Calculated properties

DFT (r2SCAN) run on Sc6 Se5 Te1 in #12 finished: K0 = 81 GPa